compound  symmetry  system  functional  max. displacement of host atoms [Å]
FrKCl2  R-3m, No. 166  neutral K_i, 28-atom simulation cell  r2SCAN  0.562
LaIrSbO6  P312, No. 149  neutral O_i, 27-atom simulation cell  r2SCAN  0.687
Ba2TaS2Se2  I4/mmm  neutral S-on-Se antisite, 35-atom cell  r2SCAN  0.098
CdHg2Zn3S6  P3m1, No. 156  neutral Cd_i, 48-atom simulation cell  r2SCAN  2.811
Hf2ZrPd4Si4  C2/m, No. 12  neutral Pd_i, 33-atom simulation cell  r2SCAN  0.504
Sc3IrO  Cmcm, No. 63  neutral Ir_Sc (15-fold site), 30-atom simulation cell  r2SCAN  0.368